When the yttrium silver fluoride YAg3F7 in Cm, No. 8 is calculated with r2SCAN (remark: has imaginary modes; may be too low, without LO-TO splitting), the maximum phonon frequency is 454 1/cm.